Simulation summary

Zr4HfSiN2 (space group P-6m2) by DFT-r2SCAN -> calculated energy band gap 0.0 eV
B2Co2Pr (space group I4/mmm) by DFT-r2SCAN -> Pr 5d partial density of states at the Fermi level per eV per Pr atom 0.57, Co 3d partial density of states at the Fermi level per eV per Co atom 0.43, B 2p partial density of states at the Fermi level per eV per B atom 0.16
NSiTi2 (space group P6_3/mmc) by DFT-r2SCAN -> atomic volume 12 Å3/atom
LiTaO3 (space group P4/mbm) by DFT-r2SCAN -> in-plane electron effective mass m*_ab 0.67 m_0, electron effective mass along [001] 0.30 m_0
GeMg8Pt2 (space group C2/m) by DFT-r2SCAN -> ΔH_f -0.5 eV/atom
Ba3Se2Te (space group P-3m1) by r²SCAN+rVV10 -> bulk modulus B 38 GPa
BrF2KPb (space group Cmcm) by PET-MAD-S 1.6 (machine-learned potential) -> lowest optical phonon frequency at Γ (imaginary shown as negative) 48.70 cm^-1
Co2Ni2Ru (space group C2/m) by DFT-PBEsol -> aggregate compressional wave velocity V_P 6.316 km/s, polycrystalline transverse sound velocity 3.437 km/s, Debye temperature Θ_D from the average sound velocity 512.9 K
BaCuGe2 (space group Cmcm) by v2-sregTM -> density of states within about 0.4 eV of the Fermi energy 0.448 states/eV per atom
CdHg2Mg3S6 (space group C2/m) by DFT-r2SCAN (remark: doubtful) -> electron effective mass 0.43 m_0
Ga4MoRu5 (space group P4/mmm) by DFT-r2SCAN -> avg. Bader vol. (Mo) 13.1 Å3, avg. Bader vol. (Ru) 16.1 Å3, avg. Bader vol. (Ga) 10.9 Å3
PtRu3Y4 (space group Pmmm) by DFT-r2SCAN -> avg. Bader vol. (Y) 14.3 Å3, avg. Bader vol. (Ru) 25.0 Å3, avg. Bader vol. (Pt) 26.9 Å3
MgPd3Y3 (space group Cmcm) by DFT-r2SCAN -> unscreened plasma frequency 3.34 eV, square root of the mean-square Fermi velocity 3.93 ×10⁵ m/s, interconnect figure of merit ρλ 18.7 ×10⁻¹⁶ Ω m², minimum plasma frequency 2.11 eV, maximum plasma frequency 4.53 eV, ρλ along the most favorable axis 11.0 ×10⁻¹⁶ Ω m²
CdP4Si2Zn (space group I-4), substitutional In on the Cd site by DFT-HSE06 -> (+/0) donor level above the valence band 2.09 eV, donor ionization energy (+/0) 0.04 eV
SrCuGa6 (space group P4/mmm), neutral Ga vacancy (next to 2 Cu and 3 Ga), 32-atom cell by r²SCAN+rVV10 -> density of states within about 0.4 eV of the Fermi energy 0.265 states/eV per atom
CuC4N2H4Cl2 (space group C2/m), at 300 K by r²SCAN+rVV10 -> 3rd-order/2nd-order force ratio in percent for thermal displacements with classical statistics 12
SrScIrO6 (space group P312), at 300 K by DFT-r2SCAN (remark: metallic, and in good metals electrons carry most of the heat; the lattice part leaves out scattering by electrons, so may be too high) -> κ_lat (a axis) 3.5 W/(m K), b-direction phonon thermal conductivity k_ph 3.5 W/(m K), lattice part of the thermal conductivity along c 2.3 W/(m K)
As2Cu9S12Sb (space group I-42m), evaluated at temperature T = 300 K by DFT-r2SCAN -> κ_lat (a axis) 5.0 W/(m K), b-direction phonon thermal conductivity k_ph 5.0 W/(m K), lattice part of the thermal conductivity along c 4.1 W/(m K)
BaLaPd2Zn2 (space group P-3m1) by DFT-r2SCAN -> bulk modulus B 57 GPa
C10GeSi9 (space group P3m1), (10-13) facet by DFT-r2SCAN (remark: may be polar) -> γ_surf 3.6 J m-2
Sr2CuRhO6 (space group I4/m) by DFT-r2SCAN -> copper site moment 0.79 μ_B, rhodium site moment 1.16 μ_B
GaO6PSr2 (space group Fm-3m) by DFT-r2SCAN -> crystallographic density D_x 5.941 g/cm³, average nearest-neighbour interatomic distance 1.944 angstrom, a-axis lattice constant 7.464 angstrom, mean distance between the phosphorus site and the 6 closest atoms 1.738 angstrom
Mg5Mo4O30Sr10W (space group P-1) by DFT-r2SCAN -> electron effective mass m* along a direction tilted 3° from the reciprocal axis b* 1.2 m_0, conduction-band effective mass at 2° from the a axis 2.2 m_0, m_e* (2° from c*) 14 m_0
FeMo6Se8 (space group P1) by DFT-r2SCAN -> electron effective mass at 21° from the normal to the bc plane 1.3 m_0, electron effective mass at 20° from the c axis 6.5 m_0, electron effective mass m* along a direction tilted 4° from the reciprocal axis b* 17 m_0
Ca3In2Pd4 (space group C2/m) by DFT-r2SCAN -> occupation n_4d per Pd atom 9.5, mean energy of the filled palladium 4d states measured from the Fermi level -2.94 eV, occupation n_5s per In atom 1.4, mean energy of the filled indium 5s states measured from the Fermi level -5.77 eV, occupation n_5p per In atom 2.5, mean energy of the filled indium 5p states measured from the Fermi level -2.44 eV
AlGa7 (space group P-6m2) by PET-MAD-S 1.6 (machine-learned potential) -> lowest optical phonon frequency at Γ (imaginary shown as negative) 21.63 cm^-1
B3 beryllium selenide, strained +1.12% in shear between [001] and [110] by PET-OMAD-S (machine-learned potential) -> strain energy 0.422 meV atom⁻¹, shear stress τ 0.719 GPa
AgTe2Y (space group P3m1) by DFT-r2SCAN -> crystallographic density D_x 5.890 g/cm³, average nearest-neighbour interatomic distance 2.847 angstrom, a-axis lattice constant 4.479 angstrom, c-axis lattice parameter 7.333 angstrom, first-shell ⟨d⟩ at the Te site 2.987 angstrom [measured: density 6.6 g/cm³ (trigonal, CuScS2 type, X-ray), a = 4.323, c = 7.03 Å (trigonal, CuScS2 type)]
NbMoS4 (space group P-6m2) by r²SCAN+rVV10 -> Nb 4d partial density of states at the Fermi level per eV per Nb atom 0.55, Mo 4d partial density of states at the Fermi level per eV per Mo atom 0.070, S 3p partial density of states at the Fermi level per eV per S atom 0.052
double perovskite Gd2O6TiZn by DFT-r2SCAN -> V_zz(Gd) -14.7 ×10²¹ V/m², asymmetry parameter of the electric field gradient at Gd 0.36, magnitude of C_Q(Gd) 451 MHz, frequency of the uppermost Gd NQR line 230 MHz, V_zz(Zn) 1.22 ×10²¹ V/m², asymmetry parameter of the electric field gradient at Zn 0.92
AgAu4Bi (space group F-43m) by DFT-r2SCAN -> ΔH_f 0.1 eV/atom
AlFNaO4P (space group C2/c) by DFT-r2SCAN -> elastic stiffness constant C11 191 GPa, elastic stiffness constant C12 69.5 GPa, elastic stiffness constant C13 60.9 GPa, elastic stiffness constant C22 314 GPa, elastic stiffness constant C23 65.2 GPa, elastic stiffness constant C33 212 GPa